Calculated properties

* NbAu3Te4 (space group No. 215), Ba-on-Au substitution, in the growth that favours it most: r²SCAN+rVV10 with HSE06 band edges (remark: further charges may be stable) formation energy with the Fermi level at midgap 2.56 eV
* AgGeSbO5 (space group No. 15), Sr-on-Ag substitution, in the growth that favours it most: r²SCAN with HSE06 band edges (remark: further charges may be stable) formation energy with the Fermi level at midgap 0.32 eV